{"compound": "Zr2MoGe2", "space_group": "P4/mbm", "method": "AM05", "volume of the conventional unit cell [Å³]": 174.5, "number of atoms in the cell": 10, "volume per atom [Å³]": 17.45}